LiSrCuF6 [P312] | r2SCAN | energy above hull 0.0 meV/atom | cohesive energy 4.29 eV/atom | density 3.83 g/cm³
monoclinic tin tantalum fluoride (SnTaF7) [P21/m] | r2SCAN | energy above hull 0.0 meV/atom | cohesive energy 5.07 eV/atom | density 5.82 g/cm³ | formation energy with spin-orbit coupling -3.138 eV/atom
orthorhombic HfSe2Cl12 [Fdd2] | r2SCAN+rVV10 | energy above hull 0.0 meV/atom | cohesive energy 2.94 eV/atom | density 3.22 g/cm³ | formation energy with spin-orbit coupling -1.084 eV/atom
CsEuAsS3 [P21/c] | r2SCAN+rVV10 | energy above hull 12 meV/atom | cohesive energy 3.96 eV/atom | density 4.54 g/cm³
RbPbAuS2 [Cmme] | r2SCAN+rVV10 | energy above hull 104 meV/atom | cohesive energy 3.46 eV/atom | density 6.16 g/cm³ | formation energy with spin-orbit coupling -0.625 eV/atom
Li3Mn2CrO6 [C2/m] | r2SCAN+U | energy above hull 43 meV/atom | density 4.30 g/cm³
C8H6Cl2O4 [Pnma] | r2SCAN+rVV10 | energy above hull 367 meV/atom | cohesive energy 4.81 eV/atom | density 1.84 g/cm³
K5PPo [P4/mmm] | r2SCAN+rVV10 | energy above hull 0.0 meV/atom | cohesive energy 2.19 eV/atom | density 2.75 g/cm³ | formation energy with spin-orbit coupling -0.644 eV/atom
Ti6VO12 [P-1] | r2SCAN+U | energy above hull 36 meV/atom | density 4.54 g/cm³
Mg2NiO3 [C2/m] | r2SCAN+U | energy above hull 7 meV/atom | density 4.66 g/cm³
triclinic (NH4)2Zn2P6O18·8H2O [P-1] | r2SCAN+rVV10 | energy above hull 23 meV/atom | cohesive energy 4.25 eV/atom | density 2.34 g/cm³
monoclinic Y2OTe2 [C2/m] | r2SCAN+rVV10 | energy above hull 102 meV/atom | cohesive energy 5.70 eV/atom | density 6.11 g/cm³ | formation energy with spin-orbit coupling -2.387 eV/atom
Y3NiN [Cmcm] | r2SCAN | energy above hull 108 meV/atom | cohesive energy 5.19 eV/atom | density 5.62 g/cm³
monoclinic HgIn4I2Cl2 [C2/m] | r2SCAN+rVV10 | energy above hull 43 meV/atom | cohesive energy 2.51 eV/atom | density 5.56 g/cm³ | formation energy with spin-orbit coupling -0.628 eV/atom
CuHgSeBr [Pmma] | r2SCAN+rVV10 | energy above hull 23 meV/atom | cohesive energy 2.60 eV/atom | density 6.92 g/cm³ | formation energy with spin-orbit coupling -0.333 eV/atom [measured: CuHgSeBr (orthorhombic): density 6.9 g/cm³ (X-ray density from lattice parameters, X-ray diffraction)]
monoclinic Ba2PbSbAs [P21/m] | r2SCAN+rVV10 | energy above hull 70 meV/atom | cohesive energy 3.65 eV/atom | density 5.79 g/cm³ | formation energy with spin-orbit coupling -0.963 eV/atom